DFT results

| Formula | Space group | Method | Result |
|---|---|---|---|
| Cr5B3 | I4/mcm | PET-OMat (a learned potential that was trained on PBE), at its own relaxed structure and not DFT's | unit cell volume 293.4 Å³; number of atoms in the cell 32 |
| Zn₆TeS₅ | No. 157 | r²SCAN | unit cell volume (Z = 1) 250.8 Å³ |
| Ge₂BiSbSe₅ | No. 8 | PET-MAD-S 1.6 (machine-learned potential) | unit cell volume (Z = 2) 495.8 Å³ |
| TiRuV4W2O20 | Pm | PET-OMAD-S (machine-learned potential) | unit cell volume 430.7 Å³; number of atoms in the cell 28 |
| SrHf₂O₄F₂ | No. 14 | r2SCAN+rVV10 | unit cell volume (36 atoms) 454.0 Å³ |
| CdPtW₃Se₁₂ | No. 149 | HSE06+D3 | unit cell volume (Z = 1) 594.3 Å³ |
| MgZrO3 | R3c | HSE | unit cell volume (hexagonal axes) 343.3 Å³; number of formula units Z 6 |
| RbAgUSe₃ | No. 63 | r2SCAN+rVV10 | unit cell volume (Z = 4) 682.1 Å³; volume per atom 28.42 Å³ |
| Gd₅Mn₂O₁₂ | No. 12 | GGA-PBE | unit cell volume 504.6 Å³; number of atoms in the cell 38 |
| NbWS₂Se₂ | No. 12 | rVV10 | unit cell volume (24 atoms) 500.5 Å³; volume per atom 20.86 Å³ |
| Cu₅O₄ | No. 10 | r2SCAN+U | unit cell volume (9 atoms) 98.28 Å³ |
| A15 V₃Ir | - | HSE | unit cell volume 106.0 Å³; number of atoms in the cell 8; volume per atom 13.25 Å³ |
| Pt7AuSn | Imm2 | GGA-PBEsol | unit cell volume (Z = 2) 282.1 Å³ |
| Rh₅ZnGa₆ | No. 71 | r²SCAN | unit cell volume 333.8 Å³; number of formula units Z 2 |
| Si(OH)₄ | No. 88 | r2SCAN+rVV10 | unit cell volume 319.0 Å³; number of formula units Z 4 |
| Rh2HfSn | I4/mmm | r²SCAN | unit cell volume (Z = 2) 133.4 Å³ |
| La4RhTe3 | I4132 | r2SCAN+rVV10 | unit cell volume (64 atoms) 2070 Å³ |
| K2CuBN2 | I4/mmm | r²SCAN | unit cell volume (12 atoms) 211.9 Å³ |
| SrPa₂O₆ | No. 193 | r²SCAN | unit cell volume 318.2 Å³; number of atoms in the cell 18 |
| CdHg₄Zn₃Te₈ | No. 156 | PET-OMat-S (machine-learned potential) | unit cell volume 545.1 Å³; number of atoms in the cell 16 |
| gamma-titanium monoaluminide | - | r²SCAN | unit cell volume (Z = 1) 32.12 Å³; volume per atom 16.06 Å³ |
| YSnGe | No. 63 | r²SCAN | unit cell volume 286.7 Å³; number of formula units Z 4 |
| Y₄BSe₃ | No. 65 | GGA-PBEsol | unit cell volume (16 atoms) 354.5 Å³ |
| Hf2Pt3Ni3 | Pmmm | r²SCAN | unit cell volume 115.1 Å³; number of atoms in the cell 8 |